r2SCAN+rVV10 run on film of ZrTe5(010) (Cmcm) on InSe(0001) (R3m) finished: minimum distance across the interface d_min = 3.78 Å, dipole potential step across the interface = -0.12 eV
r2SCAN+rVV10 run on film of ScSe(100) (Fm-3m) on BaSiN2(010) (Cmce) finished: minimum distance across the interface d_min = 3.36 Å, dipole potential step across the interface = 1.60 eV
r2SCAN+rVV10 run on film of TaSb2(10-1) (C2/m) on RuAs2(010) (Pnnm) finished: minimum distance across the interface d_min = 2.57 Å, dipole potential step across the interface = -0.02 eV
r2SCAN+rVV10 run on film of TaSb2(20-1) (C2/m) on Gd2O3(110) (Ia-3) finished: minimum distance across the interface d_min = 2.08 Å, dipole potential step across the interface = 1.95 eV
r2SCAN+rVV10 run on film of CoSi2(111) (Fm-3m) on BN(0001) (P63/mmc) finished: minimum distance across the interface d_min = 3.46 Å, dipole potential step across the interface = 0.487 eV
r2SCAN+rVV10 run on film of Pt(100) (Fm-3m) on LaSF(001) (P4/nmm) finished: minimum distance across the interface d_min = 2.39 Å, dipole potential step across the interface = 1.09 eV
r2SCAN+rVV10 run on film of NdCd(100) (Pm-3m) on CdO(100) (Fm-3m) finished: minimum distance across the interface d_min = 2.26 Å, dipole potential step across the interface = -0.40 eV
r2SCAN+rVV10 run on film of Cu(100) (Fm-3m) on Sr2Si(100) (Pnma), lattice match 3 finished: minimum distance across the interface d_min = 2.38 Å, dipole potential step across the interface = 2.95 eV